Ba₃In₄O₉ (space group R32) was studied in r²SCAN, where its unit-cell volume (hexagonal axes, Z = 3) equals 743.5 Å³.
Within GGA-PBEsol, Mg5PdZn (space group P4/mmm) is found to have a unit cell volume of 138.6 Å³ and a number of formula units Z of 1.
Within r²SCAN, Mo₂AlGe₂ (space group P4/mbm) is found to have a unit cell volume (Z = 2) of 152.1 Å³.
Nb₂S (space group P4/nmm) was studied in r2SCAN+rVV10, where its volume of the conventional unit cell (Z = 2) equals 103.0 Å³.
Cr₂Cl₅ (space group C2/c) was studied in MACE-MPA-0 (machine-learned potential), where its cell volume equals 657.2 Å³ and its number of formula units Z equals 4.
Within r2SCAN+U, ErMoF₆ (space group Fm3̄m) is found to have a unit-cell volume (Z = 4) of 592.6 Å³.
Within GGA-PBE, PtNi₃Si₄ (space group Pm) is found to have a cell volume V (Z = 1) of 104.2 Å³ and a volume per atom of 13.03 Å³.
Within r²SCAN, Mn2CoSn3 (space group Cmmm) is found to have a volume of the unit cell (12 atoms) of 233.0 Å³ and a volume per atom of 19.42 Å³.
CsRbAg6Te4 (space group C2/m) was studied in r²SCAN, where its unit-cell volume equals 911.1 Å³, its number of atoms in the cell equals 24 and its volume per atom equals 37.96 Å³.
Within r²SCAN, Fe₃Ni₆Ga (space group P2₁/m) is found to have a unit cell volume (20 atoms) of 224.0 Å³.
KNaZnO2 (space group C2/c) was studied in r²SCAN, where its cell volume equals 298.6 Å³, its number of atoms in the cell equals 20 and its volume per atom equals 14.93 Å³.
Within r2SCAN+U, ZrTiO₄ (space group P2/c) is found to have a unit cell volume (12 atoms) of 127.7 Å³.
Within r2SCAN+D3(BJ), Sc₄Se₃SCl₄ (space group Fmm2) is found to have a unit cell volume (48 atoms) of 1161 Å³ and a volume per atom of 24.18 Å³.
Within HSE06, YNaSSe (space group Cmmm) is found to have a unit cell volume of 381.9 Å³ and a number of formula units Z of 4.
Ba₂PdAu₄Sn₃ (space group P4̄m2) was studied in r²SCAN, where its cell volume equals 253.6 Å³, its number of formula units Z equals 1 and its volume per atom equals 25.36 Å³.
La₂Co₄SiGeN₂ (space group Amm2) was studied in GGA-PBEsol, where its unit-cell volume equals 276.2 Å³ and its number of formula units Z equals 2.
InAlSb₂ (space group P4̄m2) was studied in PET-OMAD-S+D3(BJ) (machine-learned potential), where its volume of the conventional unit cell equals 122.4 Å³ and its number of formula units Z equals 1.
PrCo₉Si₄ (space group I4/mcm) was studied in GGA-PBE, where its volume of the unit cell (56 atoms) equals 688.8 Å³.
Within r²SCAN, AgRhTiS₄ (space group Imma) is found to have a unit-cell volume of 532.0 Å³, a number of formula units Z of 4 and a volume per atom of 19.00 Å³.
ScV₂N₂I (space group P6̄m2) was studied in AM05, where its volume of the unit cell (6 atoms) equals 82.08 Å³.
Zn₄SSeTe₂ (space group Amm2) was studied in GGA-PBEsol, where its volume of the unit cell (16 atoms) equals 387.9 Å³ and its volume per atom equals 24.24 Å³.
W (space group Im-3m) was studied in AM05, where its cell volume (2 atoms) equals 31.36 Å³ and its volume per atom equals 15.68 Å³.
Within r²SCAN, Ru₃Si (space group Fm3̄m) (remark: doubtful) is found to have a unit cell volume of 217.1 Å³ and a number of atoms in the cell of 16.
Within HSE06, Zr₃MoSi₂ (space group Fmm2) is found to have a cell volume (24 atoms) of 424.2 Å³.